Calculated properties

Crystal, Symmetry, Theory, μ_Ag [μB], μ_Pt [μB], μ_Cl [μB]
AgPtCl2F4, C2/m, r²SCAN, 0.34, 0.10, 0.14